First-principles data

[r²SCAN+rVV10] CoSb3(110) [Im-3]/PbSe(110) [Fm-3m] junction: shortest distance across the interface = 2.44 Å
[r²SCAN+rVV10 with HSE06 band edges] CaCN2(01-12) [R-3m]/Bi2O2Se(101) [I4/mmm] interface: hole barrier from CaCN2 into Bi2O2Se = -0.56 eV
[HSE] orthorhombic BaGaF5 (P2_12_12_1), missing F atom, crystallographic site 4a located at 0.12, 0.65, 0.17: (+/-) charge transition level above the VBM = 6.64 eV, (+/-) charge transition level below the CBM = 1.90 eV
[r²SCAN+rVV10 shifted to the HSE06 gap] chalcopyrite In0.5Ga0.5Sb: n(E ⊥ c) at 589 nm = 5.21, n (E ∥ c, λ = 589 nm) = 4.96
[r²SCAN] orthorhombic TiTa2Si6 (C222): Ti-3d N(EF) per eV per Ti atom = 0.46, Ta-5d N(EF) per eV per Ta atom = 0.40, Si-3p N(EF) per eV per Si atom = 0.072
[r²SCAN] orthorhombic ThPaN3 (Pnma): energy above the hull (EAH) = 0.0 meV/atom, cohesive energy per atom = 7.23 eV per atom, mass per unit volume = 10.63 g cm⁻³, E_form (SOC) = -1.915 eV per atom
[r²SCAN] rhombohedral CaAgAu4In2 (R-3m): density of states at the Fermi energy = 0.37 per eV per atom
[r²SCAN+rVV10] monoclinic La6NiCl11 (C2/m): volume = 27.4 Å³/atom